tetragonal Pt₅PdZn₄ (P4/mmm, tetragonal) by PET-OMat-S (machine-learned potential) -> volume of the unit cell (Z = 1) 147.9 Å³, volume per atom 14.79 Å³
hexagonal LiFeIr₃Al (P-6, hexagonal) by r2SCAN -> volume of the conventional unit cell 80.46 Å³, number of atoms in the cell 6, volume per atom 13.41 Å³